When a neutral In vacancy in In2S3 (I41/amd) (site 8e at 0 0.25 0.2, In-rich) is calculated with r2SCAN meta-GGA, the formation energy of the unrelaxed defect is 5.92 eV and the change in total magnetic moment is 1 Bohr magnetons. We ran PET-OMat-S (machine-learned potential) on Heusler Co2MnGa and found that its atomic volume is 12 Å^3/atom. We ran r2SCAN meta-GGA on CaScAu2Ga2 (P-3m1) and found that its number of 3d electrons per scandium atom in filled states is 1.9, its centre of gravity of the occupied Sc 3d states with respect to the Fermi energy is -2.26 eV, its number of 5d electrons per gold atom in filled states is 9.6, its centre of gravity of the occupied Au 5d states with respect to the Fermi energy is -5.14 eV, its number of 4s electrons per gallium atom in filled states is 1.4 and its centre of gravity of the occupied Ga 4s states with respect to the Fermi energy is -6.52 eV. When Ba2Au4ZnGe3 (P-4m2) is calculated with r2SCAN meta-GGA, the barium electric field gradient (V_zz) is -2.11 ×10²¹ V/m², the (V_xx − V_yy)/V_zz at the Ba site is 0.75, the magnitude of the Ba quadrupole coupling constant is 12.1 MHz, the frequency of the uppermost Ba NQR line is 6.57 MHz, the zinc electric field gradient (V_zz) is 4.39 ×10²¹ V/m² and the (V_xx − V_yy)/V_zz at the Zn site is 0.00. We ran r2SCAN meta-GGA on RhAsS (P213) and found that its one-dimensional rms displacement of Rh atoms at 0 K is 0.030 Å, its one-dimensional rms displacement of As atoms at 0 K is 0.034 Å and its one-dimensional rms displacement of S atoms at 0 K is 0.042 Å. We ran r2SCAN meta-GGA on FeRu (P4/mmm) and found that its Fe 3d PDOS at E_F (states/eV/Fe atom) is 0.36 and its Ru 4d PDOS at E_F (states/eV/Ru atom) is 0.93. When Ta2Nb2VN5 (P3m1) is calculated with HSE06 hybrid DFT, the density of states within about 0.2 eV of the Fermi energy is 0.032 states/eV per atom. We ran r2SCAN+U on Na3Cu2SbO6 (C2/m) and found that its number of 2p electrons per oxygen atom in filled states is 5.2 and its O 2p-band center vs. VBM (occupied states) is -2.49 eV. We ran PET-OMat-S (machine-learned potential) on CdSbAs (R3m) and found that its highest zone-center phonon frequency of the computed cell is 160.1 cm^-1. We ran r2SCAN+rVV10 on C18H13BrS (P-1) and found that its ΔH_f is 0.0 eV per atom. When ErBiGeO5 (Pbca) is calculated with r2SCAN meta-GGA, the average partial charge on erbium by Bader partitioning is 2.26 e, the average partial charge on bismuth by Bader partitioning is 1.95 e, the average partial charge on germanium by Bader partitioning is 2.45 e and the average partial charge on oxygen by Bader partitioning is -1.33 e. When holes in Ge3Si13 (P1) is calculated with r2SCAN + SOC (remark: The undoped crystal's own electrons and holes change the coefficient by 10 μV/K or more up to 10¹⁹ per cm³ at 900 K, and the second set's often at heavier doping and lower temperature too. Those values hang on the gap, and on giving electrons and holes the same relaxation time. r2SCAN usually makes a gap too narrow. HSE06 gives these bands a gap of 1.06 eV), the 300 K Seebeck coefficient when doped to 1e+18 carriers per cubic centimeter is 480 μV K⁻¹, the 300 K Seebeck coefficient when doped to 1e+19 carriers per cubic centimeter is 290 μV K⁻¹, the 300 K Seebeck coefficient when doped to 1e+20 carriers per cubic centimeter is 130 μV K⁻¹ and the 300 K Seebeck coefficient when doped to 1e+21 carriers per cubic centimeter is 30 μV K⁻¹. When Mg2SnCdS4 (C2/m) (fixed Mg2SnCdSe4 cell) is calculated with B3LYP, the calculated band gap is 2.0 eV. We ran r2SCAN meta-GGA on ZrSi metallic glass (atomic ratio Zr:Si = 78:22) (remark: a learned potential made the glass) and found that its harmonic specific heat at 500 K is 0.315 kJ/(kg K) and its harmonic specific heat at 600 K is 0.317 kJ/(kg K). When NaMn(CO3)(PO4) (P21) is calculated with r2SCAN+U, the density-of-states mass of conduction electrons is 7.8 m₀, the N_c at 300 K is 5.5e+20 cm^-3, the ΔE to next CB (same spin) is 0.06 eV, the hole effective mass m_p* is 6.4 m₀, the valence band DOS mass is 9.1 m₀ and the N_V (300 K) is 6.9e+20 cm^-3. When Ca5Pd6Si6 (Im-3m) is calculated with r2SCAN meta-GGA, the DOS at the Fermi level is 0.32 per eV per atom. When HfRhCuSn (F-43m) is calculated with r2SCAN meta-GGA, the shear modulus of elasticity is 24.7 GPa, the Young's modulus (Y) is 70.7 GPa, the negative ratio of transverse to axial strain is 0.43, the density is 11.7 g/cm3, the hydrostatic bulk modulus is 168 GPa and the universal anisotropy is 49. We ran r2SCAN meta-GGA on MgAgIn (P-6m2) and found that its Ag 4d PDOS at E_F (states/eV/Ag atom) is 0.042, its In 5s PDOS at E_F (states/eV/In atom) is 0.075 and its In 5p PDOS at E_F (states/eV/In atom) is 0.45. When Cs5CoSO2 (P4/mmm) is calculated with DFT (PBEsol), the magnetic moment is 0.2 μB/atom. When MgZr3Ti2 (P4/mmm) is calculated with DFT-LDA, the atomic volume is 20 Å^3/atom. When Ba3Te2 (R-3m) is calculated with r2SCAN+rVV10, the Ba 5d PDOS at E_F (states/eV/Ba atom) is 0.47, the Te 5s PDOS at E_F (states/eV/Te atom) is 0.004 and the Te 5p PDOS at E_F (states/eV/Te atom) is 0.027. We ran r2SCAN+rVV10 on NiPdAu2Bi6 (P21/c) and found that its nickel electric field gradient (V_zz) is 1.11 ×10²¹ V/m², its (V_xx − V_yy)/V_zz at the Ni site is 0.64, its magnitude of the Ni quadrupole coupling constant is 4.33 MHz, its frequency of the uppermost Ni NQR line is 2.31 MHz, its palladium electric field gradient (V_zz) is -2.93 ×10²¹ V/m² and its (V_xx − V_yy)/V_zz at the Pd site is 0.43. When KBa3NpS6 (R-3c) is calculated with r2SCAN+rVV10, the ΔH_f is -2.1 eV per atom. When Ta2S (Pbcm) (at T = 600 K) is calculated with r2SCAN meta-GGA, the cutoff frequency for 50% of the phonon heat transport is 56 cm^-1 and the cutoff frequency for 90% of the phonon heat transport is 161 cm^-1.